Calculated properties

MnReF₆ in P2/c by r2SCAN+U → conventional cell volume (Z = 4) 444.8 Å³, volume per atom 13.90 Å³
Mg₂PtZn₃ in R-3m by AM05 → volume of the conventional unit cell (hexagonal axes) 283.6 Å³, number of formula units Z 3, volume per atom 15.76 Å³
Rb2VRh3As4 in P42/mcm by r2SCAN+rVV10 → volume of the unit cell 451.4 Å³, number of atoms in the cell 20, volume per atom 22.57 Å³
Ag2CrO4 in I-42m by r2SCAN → cell volume (14 atoms) 239.8 Å³
CuNbN₂ in R-3m by r2SCAN → cell volume (hexagonal axes, 12 atoms) 148.6 Å³
CdSc2Se4 in Fd-3m by HSE06 → cell volume V (56 atoms) 1435 Å³, volume per atom 25.63 Å³
marcasite ruthenium diphosphide by OFR2 → unit cell volume (Z = 2) 86.96 Å³, volume per atom 14.49 Å³
Nb₅Cr in Cmmm by HSE12+SOC → conventional cell volume 202.0 Å³, number of formula units Z 2, volume per atom 16.83 Å³
Zr2Ta2C3 in C2/m by PET-OMat-S (machine-learned potential) → cell volume V (14 atoms) 191.9 Å³
PrMg₃Bi₄ in P-3m1 by r2SCAN → unit cell volume (16 atoms) 490.1 Å³
Fe₄Co₅ in I4/mmm by r2SCAN+rVV10 → unit cell volume 202.0 Å³, number of formula units Z 2
NbRhTe4 in Pmn21 by r2SCAN+rVV10 → volume of the unit cell (Z = 4) 634.3 Å³